Computed values

formula & space group & system & functional & d_max from Cu to its first coordination shell [angstrom] & lattice strain perpendicular to the (001) planes [%] \\
\hline
Ba2CuAgCd2S5 & Cm & +2.25% biaxial strain in the (001) plane & HSE06 hybrid DFT & 2.349 & -2.413 \\